Ir(001)/MoO3(100) (molybdite structure) interface by r²SCAN+rVV10 (remark: this method failed a lab check: a work of adhesion's change between two substrates) -> ideal work of separation (W_sep) 0.99 J m⁻², effective work of adhesion min(W_sep, 2γ_metal) 0.99 J m⁻², contact angle 136 °
ZnO2H2(010)/WSe2(0001) by r²SCAN+rVV10 -> separation work 0.323 J m⁻², minimum interfacial distance 2.69 Å, interface dipole potential 0.646 eV
SrCl2(110)/BaSnO3(110), coincidence cell 2 by r²SCAN+rVV10 -> separation work 0.784 J m⁻², minimum interfacial distance 2.35 Å, interface dipole potential -0.851 eV
TaB2(10-11)/SrAg5(10-10) by r²SCAN+rVV10 -> separation work 1.84 J m⁻², minimum interfacial distance 2.47 Å, contact potential difference V_CPD 1.38 eV